Calculated properties

BaCo4InO7 [P1] | r2SCAN+U | single-axis rms displacement u_rms (Ba, 298 K): 0.118 Å | single-axis rms displacement u_rms (Co, 298 K): 0.088 Å | single-axis rms displacement u_rms (In, 298 K): 0.075 Å | single-axis rms displacement u_rms (O, 298 K): 0.118 Å
AlZr3N2 [P63/mmc] | r2SCAN meta-GGA | mean vibrational wavenumber of the Al sublattice: 220 1/cm | mean vibrational wavenumber of the Zr sublattice: 194 1/cm | mean vibrational wavenumber of the N sublattice: 477 1/cm
Ni3TeO8 [P2] | r2SCAN+U | magnetisation μ0M: 0.39 T | spin polarization at the Fermi level: 98 %
V3SnN [Pm-3m] | r2SCAN meta-GGA (remark: without LO-TO splitting) | highest optical phonon frequency at Γ: 616 1/cm
InS [R3m], Br on S's site, site 3a at 0 0 0.29 | HSE06 hybrid DFT | (+/0) thermodynamic transition level above the valence band edge: 1.62 eV | donor ionization energy (+/0): 0.03 eV
K3BrCl2 [P-3m1] | r2SCAN with spin–orbit coupling | valence-band split-off energy: 0.39 eV | energy separation of the spin-split valence bands: 0.00 meV | valence-band spin-splitting strength αv: 0.00 eV Å | CB spin splitting: 0.00 meV | CB spin-splitting coefficient α: 0.00 eV Å
Pnnm FeAs2(101) on P42/mnm MnO2(110) | r2SCAN+rVV10 | minimum distance across the interface d_min: 1.79 Å | interfacial dipole energy: -2.26 eV
MgHfAuIn [P4mm] | r2SCAN meta-GGA | Im ε_inter at ħω = 3 eV: 20 | Im ε_inter at ħω = 5 eV: 5.1
NiRu3Cu8 [P-3m1] | PET-OMat-S (machine-learned potential) (remark: without LO-TO splitting) | highest optical phonon frequency at Γ: 245 1/cm
ordered Mg0.5Cd0.5Te [I-42d], temp. 300 K | r2SCAN+rVV10 | lattice thermal conductivity: 4.5 W/mK | lattice contribution to thermal conductivity in the isotopically pure limit: 4.6 W/mK | phonon thermal conductivity κph in grains of size 100 nm: 1.9 W/mK | lattice contribution to the thermal diffusivity: 3.9 mm²/s | volumetric heat capacity at constant volume: 1.17 MJ/(m³ K) | heat-capacity-weighted anharmonic phonon linewidth as a percentage of frequency: 1.4
FeCoAs [F-43m], double counting: fixed, kelvin: 600 | r2SCAN+DMFT at 600 K with a fixed double counting, paramagnetic | band gap of the paramagnetic state from DMFT: 0.0 eV | DMFT long-time local moment along one axis in the paramagnetic state, maximum over sites: 2.49 Bohr magnetons | max. local √⟨m_z²⟩ (DMFT): 2.75 Bohr magnetons
Ba2SrIn [I-4] | r2SCAN meta-GGA | ΔEf: -0.29 eV/atom